DFT (r2SCAN) gives diffusion of In-site Ca via In vacancies in bixbyite In2O3 (q=-4) (remark: The guest and the vacancy have formal charges of one sign, so they may repel, and be kept together only by the definition; this method missed its lab check) a 3D migration barrier of 2.12 eV.

DFT (r2SCAN) gives GaAl3O6 in Cm (temperature: 300, grain: 20) a lattice thermal conductivity along [001] at 300 K obtained by solving the BTE with r2SCAN force constants of 23.14 W m-1 K-1.